DFT results

Nb<sub>6</sub>VAl intermetallic (space group Pm-3, no. 200) | PET-MAD-S 1.6 (machine-learned potential) | volume per atom 17.5 Å3/atom
Rb<sub>4</sub>AgNp<sub>3</sub>O<sub>12</sub> (rubidium silver neptunium oxide) (space group Im-3m, no. 229) | r2SCAN | net magnetization 0.00 μB per atom
CsC2N5 (space group C2/c), holes | r²SCAN with spin–orbit coupling (remark: The holes are so heavy that they may hop rather than move in bands, which the calculation assumes) | Seebeck coefficient S at T = 600 K and doping concentration 1e+18 cm⁻³ 789 uV/K | Seebeck coefficient S at T = 600 K and doping concentration 1e+19 cm⁻³ 590 uV/K | Seebeck coefficient S at T = 600 K and doping concentration 1e+20 cm⁻³ 392 uV/K | Seebeck coefficient S at T = 600 K and doping concentration 1e+21 cm⁻³ 190 uV/K
Cs<sub>3</sub>Rb<sub>2</sub>CuBiSb (space group R3m, no. 160) | revTPSS | calculated band gap E<sub>g</sub> 0.79 eV